## intermetallic ZrPd₃Zn₂ (space group P3̄m1)
DFT-r2SCAN results
volume of the unit cell: 186.5 Å³
number of atoms in the cell: 12

## Br9 Cs3 Sb2 (space group P3̄m1)
HSEsol results
volume of the unit cell (14 atoms): 519.7 Å³

## F1 La1 S1 (space group P6₃/mmc)
DFT-r2SCAN results
volume of the unit cell (Z = 4): 282.0 Å³
volume per atom: 23.50 Å³

## Ba3LaO4 (space group C2/m)
HISS results
volume of the unit cell (16 atoms): 314.8 Å³
volume per atom: 19.67 Å³